DFT results

Compound; Space group; System; Theory; Remark; Result
NiAgPd2In2; P3m1, No. 156; same cell size and shape as NiAgCu2In2; HSE; -; theoretical band gap 0.00 eV
Eu2MgNpO6; C2/m, No. 12; -; r2SCAN+U; -; formation energy per atom -3.26 eV/atom
Im-3m Fe(110) on R-3m KPrS2(10-14); -; -; r2SCAN+rVV10 with HSE06 band edges; "this method failed a lab check: a barrier's change between two metals on one substrate; 4f levels left out"; "n-type Schottky barrier 0.48 eV; p-type Schottky barrier 2.60 eV"
SrSnIrO6; P-31c, No. 163; -; r²SCAN; -; "conduction-band density-of-states effective mass 2.7 m0; effective density of states at the conduction band edge at 300 K 1.1e+20 cm^-3; energy of the next same-spin conduction band above the lowest conduction band 0.00 eV; valence-band hole effective mass 2.9 m0; m_dh* 4.5 m0; effective DOS N_v (T = 300 K) 2.4e+20 cm^-3"